First-principles data

Q: What does r²SCAN+U give for Fe2 Li4 O7 Si1 (P-1)?
A: The formation energy is -2.25 eV per atom.

Task: estimate the DFT (r2SCAN) result for ordered Ga0.5Al0.5 (P-1).
Answer: shear modulus 14.3 GPa, Young's modulus 40.4 GPa, Poisson ratio 0.41, density 4.84 g/cm³, hydrostatic bulk modulus 73.5 GPa and universal anisotropy index 0.47

Task: estimate the DFT (r2SCAN) result for Al1 Ga1 Mg1 Se1 Te3 (P1).
Answer: powder d 37.0 pm/V, largest d with pump and harmonic polarised alike 58.9 pm/V and Miller ratio 0.198 pm/V

Q: What does DFT (r2SCAN) give for Ge1 Mg1 P2 (Pna21)?
A: The density is 2.98 g/cm³, the energy above competing phases is 6 meV/atom and the cohesive energy is 3.49 eV/atom.
Experimentally, Ge1 Mg1 P2 (sphalerite, F-43m) has a density of 2.92 g/cm³ (298 K, X-ray).